Calculated properties

V2CrRu in Fm-3m was studied in r²SCAN, where its colour CIELAB (L*) equals 83, its colour CIELAB (a*) equals 0.00, its colour CIELAB (b*) equals -1 and its colour CIELAB (C*) equals 1.
orthorhombic BaSi2 in Pnma (-3% strain along the [010] axis, no transverse cell relaxation) was studied in r²SCAN (remark: doubtful), where its static dielectric constant equals 17.0.
Within r²SCAN, the (110) surface plane of orthorhombic yttrium rhodium silicide YRh3Si2 in Imma (outermost layer a half-occupied layer of Rh, subsurface Si) is found to have a work function of 4.44 eV.
monoclinic LaCrAl11 intermetallic in C2/m was studied in r²SCAN, where its theoretical band gap equals 0.00 eV.
Within r2SCAN+rVV10, trigonal rubidium thallium iridium chloride RbTlIrCl6 in P312 is found to have a formation energy of -1.16 eV/atom.
orthorhombic radium plutonium nitride Ra2PuN3 in Cmcm was studied in r²SCAN, where its field gradient Vzz (Ra) equals 25.6 ×10²¹ V/m² and its field gradient's asymmetry (Ra) equals 0.97.
the P6422 TaSi2(10-10)/Pm-3m SrTiO3(110) interface was studied in r2SCAN+rVV10, where its shortest distance across equals 1.70 Å and its interface dipole equals -0.0657 eV.
hexagonal scandium chromium antimonide Sc6CrSb2 in P-62m was studied in r²SCAN, where its sizes of spin moments (with spin-orbit coupling, Cr) equals 3.10 μB and its net spin moment (with spin-orbit coupling) equals 0.87 μB per formula unit.
Within r²SCAN, tetragonal Ti4CrIr3 intermetallic in P4/mmm is found to have a mean field temperature of 503 K, a Curie Weiss temperature of 503 K and a magnon bandwidth of 376 meV.
rhombohedral potassium beryllium arsenide K4BeAs2 in R-3m was studied in r²SCAN, where its static dielectric constant equals 7.8.
Within r2SCAN+rVV10, monoclinic barium strontium arsenide Ba2Sr3As4 in P21/c is found to have a field gradient Vzz (Ba) of -10.3 ×10²¹ V/m², a field gradient's asymmetry (Ba) of 0.51, a quadrupole coupling size (Ba) of 59.0 MHz and a highest NQR line (Ba) of 30.7 MHz.
Within r2SCAN+U, ZnMo2O4 in P1 is found to have a hole mass (at 5° from the normal to the ac plane) of 5.4 m_e, a hole mass (at 5° from a) of 6.9 m_e and a hole mass (at 2° from the normal to the ab plane) of 41 m_e.
tetragonal LaCo2Sn2 intermetallic in P4/nmm was studied in r²SCAN, where its mean Bader basin volume (La) equals 23.0 Å³, its mean Bader basin volume (Co) equals 16.9 Å³ and its mean Bader basin volume (Sn) equals 24.7 Å³.
Within r2SCAN+U, monoclinic Rb2UCl5F in Cm is found to have a nearest neighbours (U–F) of 2.09 Å, a nearest neighbours (U–Cl) of 2.61 Å, a nearest neighbours (Rb–F) of 2.92 Å and a nearest neighbours (Rb–Cl) of 3.29 Å.
Within HSE06, Rh2Al2Si in P-3m1 is found to have a density of states within about 0.4 eV of the Fermi level of 0.311 states/eV per atom.
Within r2SCAN+rVV10, the I-42d CuBSe2(101)/Pnma BaCO3(101) interface is found to have a work of separation of 0.60 J/m², a shortest distance across of 1.99 Å and an interface dipole of 1.61 eV.
Within PET-OMAD-S (machine-learned potential), monoclinic IrRh2Te3S6 in C2/m is found to have an elastic Debye temperature of 231.1 K.
Within r²SCAN, chalcopyrite BeSiN2 in I-42d (calculated at 300 K) is found to have a lattice thermal conductivity of 180 W/(m K), an isotopically pure lattice thermal conductivity of 190 W/(m K), a lattice thermal conductivity in 100 nm grains of 69 W/(m K), a lattice thermal diffusivity of 72 mm²/s, an isochoric heat capacity of 2.50 MJ/(m³ K) and a heat capacity weighted anharmonic linewidth percent of frequency of 0.15.
Within r²SCAN, orthorhombic calcium gallium oxide CaGa2O4 in Pna21 is found to have a distance to the next valence band of 0.00 eV.
ScZr3P4 in P2/c was studied in r²SCAN, where its interband ε2 (3 eV) equals 11 and its interband ε2 (5 eV) equals 9.7.
tetragonal Fr2WOCl5 in I4mm (+3% biaxial strain parallel to (001)) was studied in HSE12, where its theoretical band gap equals 0.00 eV.
Within r2SCAN+U, tetragonal Ba2FeO3F in P4/nmm is found to have an elastic constant (C11) of 156 GPa, an elastic constant (C12) of 88.4 GPa, an elastic constant (C13) of 57.5 GPa, an elastic constant (C33) of 134 GPa, an elastic constant (C44) of 33.7 GPa and an elastic constant (C66) of 78.1 GPa.
orthorhombic yttrium copper boride Y2CuB2 in Cmmm was studied in r²SCAN, where its shear modulus equals 52.7 GPa, its Young's modulus equals 134 GPa, its Poisson ratio equals 0.27, its density equals 5.44 g/cm³, its hydrostatic bulk modulus equals 97.2 GPa and its universal anisotropy index equals 0.92.
The (010) surface plane of orthorhombic SrTiSi2O7 in Cmcm (outermost layer Sr, subsurface 4 O) was studied in r²SCAN, where its theoretical gap at face equals 4.00 eV.